DFT results

## KLiTh2O5 (#140)
DFT (r2SCAN) results
unit cell volume (Z = 4): 526.7 Å³

## Sc6Pt13In4 (#229)
DFT (r2SCAN) results
unit cell volume (46 atoms): 846.4 Å³
volume per atom: 18.40 Å³

## In3GaSe4 (R3m)
HSE06+D3(BJ) results
unit cell volume (hexagonal axes): 646.7 Å³
number of atoms in the cell: 24

## KH3PO4Cl (P21)
r2SCAN+rVV10 results
unit cell volume: 278.4 Å³
number of formula units Z: 2

## Cd2YBiO4Br2 (Pm)
DFT-PBEsol results
unit cell volume (Z = 1): 210.3 Å³

## TaO (tantalum monoxide) (#221)
DFT (r2SCAN) results
unit cell volume: 74.52 Å³
number of formula units Z: 3

## PtAgZn6 (P-6m2)
DFT (r2SCAN) results
unit cell volume (Z = 1): 114.8 Å³

## BaSrZn2O4 (Amm2)
SevenNet-0 (machine-learned potential) results
unit cell volume: 244.3 Å³
number of atoms in the cell: 16

## Sn2ZrTiO6 (#99)
PBE+U results
unit cell volume: 143.4 Å³
number of formula units Z: 1

## ZnGeC (#2)
DFT (r2SCAN) results
unit cell volume (72 atoms): 1185 Å³
volume per atom: 16.46 Å³

## Mg2Sc2Zr (#139)
TM results
unit cell volume: 230.1 Å³
number of formula units Z: 2

## Na2AuAlCl6 (P4/mmm)
DFT (LDA) results
unit cell volume: 240.5 Å³
number of formula units Z: 1
volume per atom: 24.05 Å³

## Rb2ZrF6 (P-3m1)
optB86b-vdW results
unit cell volume (Z = 1): 154.9 Å³

## Ag3Pt (Pm-3m)
PET-MAD-S 1.6 (machine-learned potential) results
unit cell volume (Z = 1): 66.81 Å³

## Pt8ZnB2 (#12)
DFT (r2SCAN) results
unit cell volume (Z = 2): 305.6 Å³

## Sn3Ge3Se3Te2S (#38)
PET-OMAD-S (machine-learned potential) results
unit cell volume (24 atoms): 609.6 Å³